Zr₂Sn in P6₃/mmc
functional: PET-MAD-S 1.6 (machine-learned potential)
volume of the conventional unit cell: 132.4 Å³
number of formula units Z: 2

ordered Ba₀.₅Ca₀.₅GaAl in P-3m1
functional: r²SCAN
volume of the conventional unit cell (6 atoms): 159.4 Å³
volume per atom: 26.56 Å³

WIr₂In in P4/mmm
functional: HSE
volume of the conventional unit cell: 62.77 Å³
number of formula units Z: 1

zinc tin nitride (ZnSnN₂) in R3m
functional: GGA-PBE
volume of the conventional unit cell (hexagonal axes, Z = 3): 168.9 Å³

NaLiH2Se2 in Pnn2
functional: MS1
volume of the conventional unit cell: 269.9 Å³
number of formula units Z: 2
volume per atom: 22.49 Å³

CoGa2Se3 in P-3m1
functional: r²SCAN+rVV10
volume of the conventional unit cell: 1554 Å³
number of formula units Z: 12
volume per atom: 21.59 Å³

Ba₃Ta₂CrO₉ in P-3m1
functional: SevenNet-0 (machine-learned potential)
volume of the conventional unit cell: 215.8 Å³
number of atoms in the cell: 15

AuCuIn₂ in P-3m1
functional: r²SCAN
volume of the conventional unit cell: 81.67 Å³
number of atoms in the cell: 4
volume per atom: 20.42 Å³

scandium(III) oxide (Sc₂O₃) in P-3m1
functional: MACE-MPA-0 (machine-learned potential)
volume of the conventional unit cell (5 atoms): 56.28 Å³

PbTi2SnO6 in P4/mmm
functional: MACE-MPA-0+D3(BJ) (machine-learned potential)
volume of the conventional unit cell (10 atoms): 121.9 Å³

CsRbCaFeH₆ in P3m1
functional: r²SCAN
volume of the conventional unit cell (Z = 1): 185.4 Å³

cubic iron monogermanide
functional: B3LYP
volume of the conventional unit cell (Z = 4): 116.4 Å³

HfW₇ in Im-3m
functional: r²SCAN
volume of the conventional unit cell (16 atoms): 261.1 Å³
volume per atom: 16.32 Å³

Ti2VSi2 in P4/mbm
functional: r²SCAN
volume of the conventional unit cell: 144.3 Å³
number of atoms in the cell: 10

SrAlGeH in P3m1
functional: PET-OMat-S+D3(BJ) (machine-learned potential)
volume of the conventional unit cell (Z = 1): 75.03 Å³
volume per atom: 18.76 Å³

Bi₂FeAlO₆ in R3
functional: MACE-MPA-0 (machine-learned potential)
remark: not the ground state
volume of the conventional unit cell (hexagonal axes): 370.7 Å³
number of formula units Z: 3